Simulation summary

With LDA (VWN), we obtain for Pt2SSe2Te (P3m1) an average DOS within approximately ±0.2 eV of the Fermi level of 0.205 states/eV per atom. Calculations on LaZnAl2Ge (I4mm) with HSE03 yield an average DOS within approximately ±0.2 eV of the Fermi level of 0.438 states/eV per atom. With HSE12s+SOC, we obtain for Ta4Nb2C3 (P3m1) an average DOS within approximately ±0.2 eV of the Fermi level of 0.166 states/eV per atom. With r²SCAN+SOC, we obtain for an Au3AgCu2(110) slab (P4/mmm) (d_slab = 8.0 Å) (remark: doubtful) an average DOS within approximately ±0.2 eV of the Fermi level of 0.351 states/eV per atom. Calculations on Ag7Zn3 (C2/m) ((001) plane strained biaxially by -2%) with r2SCAN yield an average DOS within approximately ±0.2 eV of the Fermi level of 0.237 states/eV per atom, a strain energy per atom of 4.230 meV per atom and an average of the two in-plane principal stresses (tension taken as positive) of -2.278 GPa. With rMS-RPBEl, we obtain for V2WSi6 (C222) (uniaxial strain ∥ [001]: +2%, transverse dimensions constant) an average DOS within approximately ±0.2 eV of the Fermi level of 0.494 states/eV per atom. Calculations on Y3VO6 (R3) with r2SCAN (remark: doubtful: the run may have ended in a false, metastable or unconverged electronic or spin state) yield an average DOS within approximately ±0.2 eV of the Fermi level of 0.535 states/eV per atom and a near-EF spin polarization of 100 %. With r2SCAN, we obtain for MoMnIrSi (F-43m) (remark: doubtful) an average DOS within approximately ±0.2 eV of the Fermi level of 0.280 states/eV per atom, an average electron speed at the Fermi level of 3.522 10⁵ m/s, a near-EF spin polarization of 67.33 % and a largest on-site spin moment of 3.088 Bohr magnetons. With HSE03, we obtain for RuCo2NiAl2 (P3m1) an average DOS within approximately ±0.2 eV of the Fermi level of 0.311 states/eV per atom, a near-EF spin polarization of -29.69 % and a largest on-site spin moment of 1.545 Bohr magnetons. With PBEsol, we obtain for Cu2HfAs2 (P-3m1) an average DOS within approximately ±0.2 eV of the Fermi level of 0.150 states/eV per atom, a shear modulus (VRH average) of 43.63 GPa, an E_VRH of 117.5 GPa, a single-crystal elastic constant C11 of 206.6 GPa, a single-crystal elastic constant C12 of 88.54 GPa and a single-crystal elastic constant C13 of 92.07 GPa. With r²SCAN+SOC, we obtain for Ca3Cd2Sb4 (C2/m) an average DOS within approximately ±0.2 eV of the Fermi level of 0.158 states/eV per atom. With TPSS, we obtain for ZrCu2Ga (P4/mmm) an average DOS within approximately ±0.2 eV of the Fermi level of 0.840 states/eV per atom and an average electron speed at the Fermi level of 3.720 10⁵ m/s.